Computed values

Calculations on KI3O8 in P-421m with r2SCAN meta-GGA yield a high-frequency relative permittivity of 3.25, a lowest optical phonon frequency ω$_{opt}$(Γ) of 4 cm-1, a highest Γ-point phonon frequency including LO–TO splitting of 866 cm-1 and a mean polar phonon frequency of 30 cm-1.
Calculations on RbKRhF$_6$ in F$\bar{4}$3m, no. 216 with SevenNet-l3i5 (machine-learned potential) yield a compression modulus of 14 GPa.